{"formula": "Hf2Co4AgAu", "sg": "I4/mmm", "xc": "MS-B86bl", "unit-cell volume (Z = 2) [Å³]": 223.8, "volume per atom [Å³]": 13.99}
{"formula": "ZnHfMg", "sg": "I4mm", "xc": "DFT-LDA", "unit-cell volume [Å³]": 106.8, "number of atoms in the cell": 6}
{"formula": "antifluorite K2O", "xc": "DFT (PBEsol)", "unit-cell volume [Å³]": 255.7, "number of atoms in the cell": 12}
{"formula": "Ni3Co6VNb2", "sg": "P63mc", "xc": "DFT (PBE)", "unit-cell volume [Å³]": 291.8, "number of formula units Z": 2}
{"formula": "Al4Re3MnY2C2", "sg": "Fmmm", "xc": "MACE-MPA-0 (machine-learned potential)", "unit-cell volume [Å³]": 739.9, "number of atoms in the cell": 48}
{"formula": "fluorite-type LaH2", "sg": "Fm-3m", "xc": "AM05", "unit-cell volume (12 atoms) [Å³]": 176.3}
{"formula": "Ni3Co", "sg": "I4/mmm", "xc": "r2SCAN meta-GGA", "unit-cell volume [Å³]": 169.3, "number of formula units Z": 4, "volume per atom [Å³]": 10.58}
{"formula": "Al3Tl2In2Sb7", "sg": "R3m", "xc": "PET-OMat-S (machine-learned potential)", "unit-cell volume (hexagonal axes) [Å³]": 1443, "number of formula units Z": 3}
{"formula": "zinc-blende SiGe", "xc": "DFT (PBE)", "unit-cell volume [Å³]": 176.8, "number of formula units Z": 4, "volume per atom [Å³]": 22.10}
{"formula": "Zn2CdO3", "sg": "P63mc", "xc": "DFT (PBE)", "unit-cell volume [Å³]": 166.2, "number of atoms in the cell": 12}
{"formula": "Sn2TaS2Se4", "sg": "Cm", "xc": "vdW-DF3-opt1", "unit-cell volume (Z = 2) [Å³]": 446.6}
{"formula": "PdNi", "sg": "C2/m", "xc": "EAM (force field)", "unit-cell volume [Å³]": 105.0, "number of formula units Z": 4}